First-principles data

## Al3Ru4Ti (space group P4/mmm)
DFT (PBEsol) results
unit-cell volume (8 atoms): 107.4 Å³
volume per atom: 13.42 Å³

## CdPd3S4 (space group P42/m)
r2SCAN+rVV10 results
unit-cell volume (Z = 2): 299.5 Å³

## demicheleite-(Cl) (bismuth thiochloride) (space group Pnma)
DFT-LDA results
unit-cell volume (12 atoms): 283.6 Å³
volume per atom: 23.63 Å³

## CoNiSi2 (space group Pmn21)
DFT (PBEsol) results
unit-cell volume: 92.70 Å³
number of formula units Z: 2

## MgPtPdSi (space group F-43m)
SevenNet-l3i5 (machine-learned potential) results
unit-cell volume: 240.0 Å³
number of atoms in the cell: 16

## AlGaHgSe4 (space group I-4)
HSE06+D3 results
unit-cell volume (14 atoms): 344.3 Å³
volume per atom: 24.59 Å³

## In6HoNa (space group Fm-3m)
r2SCAN meta-GGA results
unit-cell volume: 791.4 Å³
number of formula units Z: 4
volume per atom: 24.73 Å³

## Ag4TeS5 (space group P1)
r2SCAN+rVV10 results
unit-cell volume: 213.1 Å³
number of atoms in the cell: 10
volume per atom: 21.31 Å³

## Nb3CuS6 (space group P6_322)
r2SCAN+rVV10 results
unit-cell volume: 351.4 Å³
number of formula units Z: 2

## Y3InN (space group Pm-3m)
r2SCAN meta-GGA results
unit-cell volume (Z = 1): 111.2 Å³

## Hf4FeN2 (space group Cmcm)
r2SCAN meta-GGA results
unit-cell volume: 404.9 Å³
number of formula units Z: 4

## Ni3Sn-type InNi3
DFT (PBEsol) results
unit-cell volume: 100.0 Å³
number of atoms in the cell: 8
volume per atom: 12.51 Å³

## GaNi3Si5 (space group Imm2)
r2SCAN meta-GGA results
unit-cell volume (18 atoms): 236.7 Å³

## CrRb3H6 (space group Fm-3m)
N12 results
unit-cell volume (40 atoms): 676.7 Å³
volume per atom: 16.92 Å³

## wurtzite-stannite copper zinc tin sulphide
r2SCAN meta-GGA results
unit-cell volume (16 atoms): 317.3 Å³

## NiPd2Si6 (space group P-3m1)
DFT-LDA results
unit-cell volume (Z = 1): 132.6 Å³

## Cr16Bi2PbAg4SrO56 (space group I4)
r2SCAN meta-GGA results
unit-cell volume: 2317 Å³
number of formula units Z: 2

## PbHfBa2O6 (space group P4/mmm)
MACE-MPA-0 (machine-learned potential) results
unit-cell volume: 155.9 Å³
number of atoms in the cell: 10

## Pt3Co3Fe2 (space group Fmmm)
MACE-MPA-0 (machine-learned potential) results
unit-cell volume (Z = 4): 425.3 Å³

## IrCoFe2 (space group Fm-3m)
r2SCAN+rVV10 results
unit-cell volume: 201.1 Å³
number of atoms in the cell: 16

## Mo6LuSe8 (space group R-3)
r2SCAN meta-GGA results
unit-cell volume (hexagonal axes): 916.2 Å³
number of formula units Z: 3

## Al4GeO8 (space group C2/m)
rigid-ion Morse (force field) results
unit-cell volume: 248.9 Å³
number of formula units Z: 2

## vacancy-ordered double perovskite Rb2SnBr6 (space group Fm-3m)
MACE-MPA-0 (machine-learned potential) results
unit-cell volume (36 atoms): 1348 Å³
volume per atom: 37.44 Å³

## Pd5Ti3 (space group P4/mmm)
r2SCAN meta-GGA results
unit-cell volume (8 atoms): 122.8 Å³
volume per atom: 15.35 Å³